First-principles data

r2SCAN+rVV10 predicts that SnGeO4 in Pbcn, orthorhombic has a volume of the conventional unit cell of 251.3 Å³ and a number of formula units Z of 4. PBEsol predicts that HfTi2C2 in Immm has a cell volume V (Z = 2) of 128.7 Å³. LDA gives HfAl2CdO6 in P-6m2, hexagonal a unit-cell volume of 118.1 Å³ and a number of atoms in the cell of 10. r2SCAN predicts that CuPdSrGe2 in I-4m2, tetragonal has a unit cell volume of 192.2 Å³, a number of atoms in the cell of 10 and a volume per atom of 19.22 Å³. HSE06 predicts that MgZr3O in Pm-3m has a unit cell volume (Z = 1) of 90.52 Å³ and a volume per atom of 18.10 Å³. PBEsol gives Ni5Ta in Cmmm, orthorhombic a unit cell volume (12 atoms) of 136.8 Å³. MACE-MPA-0 (machine-learned potential) gives ZnMg3S2Se2 in P3m1, trigonal a volume of the conventional unit cell of 195.0 Å³ and a number of formula units Z of 1. LDA predicts that V2CP MAX phase in P63/mmc, hexagonal has a cell volume V of 84.79 Å³, a number of atoms in the cell of 8 and a volume per atom of 10.60 Å³. PBEsol gives tetragonal YC2 in I4/mmm, tetragonal a conventional cell volume (6 atoms) of 80.23 Å³ and a volume per atom of 13.37 Å³. HISS gives SrNiRuGe2 in I-4m2 a conventional cell volume of 181.7 Å³ and a number of atoms in the cell of 10. WC gives SnCd3Se4 in I-42m, tetragonal a volume of the conventional unit cell (16 atoms) of 482.3 Å³ and a volume per atom of 30.15 Å³. r2SCAN gives Cs3BiP2O8 in P-3m1, trigonal a cell volume (14 atoms) of 257.2 Å³. r2SCAN+D3(BJ)-ATM gives Al2GeSiO7 in Cm, monoclinic a conventional cell volume of 228.1 Å³ and a number of formula units Z of 2. HISS predicts that fluorite-type LaH2 in Fm-3m, cubic has a unit cell volume of 180.8 Å³ and a number of atoms in the cell of 12. r2SCAN gives GaCo5 in C2/m, monoclinic a conventional cell volume (Z = 2) of 135.4 Å³. PBEsol predicts that Pd2Mg in Pnma, orthorhombic has a cell volume of 180.8 Å³ and a number of formula units Z of 4. LDA predicts that CaTl2F4 in I4/mmm, tetragonal has a volume of the unit cell of 254.3 Å³ and a number of formula units Z of 2. PBE gives WN in P63mc, hexagonal a conventional cell volume of 47.63 Å³ and a number of atoms in the cell of 4. r2SCAN predicts that Mo5Nb in Cmmm, orthorhombic has a volume of the unit cell of 191.8 Å³ and a number of atoms in the cell of 12. HSE06 predicts that PtCoY2 in P4/mmm, tetragonal has a conventional cell volume of 83.12 Å³ and a number of formula units Z of 1. SevenNet-l3i5 (machine-learned potential) predicts that Ag2CuAl in I-4m2 has a unit-cell volume of 125.3 Å³ and a number of formula units Z of 2. PBE+D3(BJ) gives SnTiS2Se2 in P3m1, trigonal a cell volume V of 133.1 Å³ and a number of atoms in the cell of 6. r2SCAN gives Zr8Hf4C8S5 in R3m, rhombohedral a unit cell volume (hexagonal axes, 75 atoms) of 1133 Å³. PBEsol predicts that NiCu in Pmma has a cell volume (4 atoms) of 43.20 Å³. optB88-vdW predicts that WO2 in Fm-3m has a unit cell volume of 120.3 Å³ and a number of formula units Z of 4. HSE06 gives ordered Sr5Mg0.5Cd0.5 in I4/mmm, tetragonal a volume of the conventional unit cell (24 atoms) of 1196 Å³. r2SCAN predicts that SnRbAs in R3m, rhombohedral has a unit cell volume (hexagonal axes, Z = 3) of 305.4 Å³. r2SCAN predicts that AgMg2GaS4 in Pmn21 has a unit cell volume (Z = 2) of 355.0 Å³. r2SCAN gives WPd5Pt6 in Immm a unit-cell volume (24 atoms) of 361.4 Å³. LDA predicts that CdMg3O4 in C2/m, monoclinic has a unit cell volume of 161.8 Å³, a number of formula units Z of 2 and a volume per atom of 10.11 Å³. HSE06 predicts that Pt3Pd3Hf2 in Fmmm, orthorhombic has a unit cell volume of 508.3 Å³, a number of atoms in the cell of 32 and a volume per atom of 15.88 Å³. r2SCAN predicts that Ti2FeNiIr2Al2 in P-4m2 has a volume of the conventional unit cell of 107.4 Å³ and a number of atoms in the cell of 8.